DFT results

We ran r2SCAN meta-GGA on Ni5Pt3 (Cmmm, no. 65) and found that its plasma frequency is 6.22 eV, its rms electron group velocity at EF is 3.82 ×10⁵ m/s, its ρ·λ is 6.32 ×10⁻¹⁶ Ω m², its lowest Drude plasma frequency is 6.01 eV, its maximum Drude plasma frequency is 6.44 eV and its resistivity scaling figure of merit ρλ for the best axis is 5.96 ×10⁻¹⁶ Ω m².
We ran r2SCAN meta-GGA on YRhAgAu (Pmmm) and found that its plasma frequency is 3.41 eV, its rms electron group velocity at EF is 8.45 ×10⁵ m/s, its ρ·λ is 37.7 ×10⁻¹⁶ Ω m², its lowest Drude plasma frequency is 3.25 eV, its maximum Drude plasma frequency is 3.50 eV and its resistivity scaling figure of merit ρλ for the best axis is 36.1 ×10⁻¹⁶ Ω m².